First-principles data

formula; space group; system; method; result
orthorhombic Sr2Mn2O5; Pbam, orthorhombic; -; r²SCAN+U+rVV10; magnetic moment per atom 0.00 μB/atom
rhombohedral Cs2Pb2O3; R-3m, rhombohedral; gap: HSE06, wavelength: 589, thickness: 500; r²SCAN+rVV10 with independent particles and HSE06's gap; IPA optical dielectric constant 4.48
rhombohedral LiSnF3; R3m, rhombohedral; -; HSE06+D3; "calculated direct gap Eg^dir 5.16 eV; density 4.64 g/cc; energy above the convex hull of competing phases 27 meV atom⁻¹"
orthorhombic BaPtSe; Cmcm, orthorhombic; -; HSE06; "calculated direct gap Eg^dir 0.95 eV; density 7.85 g/cc; energy above the convex hull of competing phases 190 meV atom⁻¹"